Calculated properties

1. copper iridium oxide (Cu₂IrO₄) [No. 2]: r2SCAN net magnetic moment μ 0.00 μB per atom
2. half-Heusler YNiSb: r2SCANh net magnetic moment μ 0.00 μB per atom
3. lithium copper plutonium chloride (Li₂CuPuCl₈) [No. 2]: r2SCAN+U+rVV10 net magnetic moment μ 0.00 μB per atom
4. Co2HfGa [P4/mmm], +3% biaxial strain in the (001) plane: r2SCAN net magnetic moment μ 0.26 μB per atom; vs experiment: unstrained Co2HfGa (L2_1, Fm-3m): saturation moment per atom = 0.135 μB
5. CrFe2Pt4 [I4/mmm]: r2SCAN net magnetic moment μ 0.00 μB per atom
6. Mn-Co-Ir compound MnCoIr₂ [No. 123]: r2SCAN net magnetic moment μ 0.25 μB per atom
7. Tm-Al compound TmAl₃ [No. 221]: PBEsol net magnetic moment μ 0.31 μB per atom
8. W-Pt-Co compound WPt₂Co [No. 63], P = 2 GPa: HSE06 net magnetic moment μ 0.70 μB per atom
9. Rb₃NpSb₂Te₆ [No. 12]: r2SCAN+rVV10 net magnetic moment μ 0.00 μB per atom
10. ZnCr₂(PO₄)₂ [No. 15]: r2SCAN+U net magnetic moment μ 0.00 μB per atom
11. Co-Rh-Zn compound Co₄Rh₅Zn [No. 123]: LDA net magnetic moment μ 0.83 μB per atom
12. Hg₂GeTe₄ [No. 31]: r2SCAN+rVV10 net magnetic moment μ 0.00 μB per atom
13. Fe3Co3Ni [I4mm], (110) surface, 5.2 Å film: r2SCAN net magnetic moment μ 2.20 μB per atom
14. C₁₄H₂₈N₄O₁₈S₂V₂ [No. 2]: r2SCAN+rVV10 net magnetic moment μ 0.00 μB per atom
15. thallium molybdenum oxide (TlMoO₄) [No. 147]: r2SCAN net magnetic moment μ 0.00 μB per atom
16. Cd₃MnS₃Se [No. 38], biaxial ε∥ = -1%, (001) plane: MS1 net magnetic moment μ 0.62 μB per atom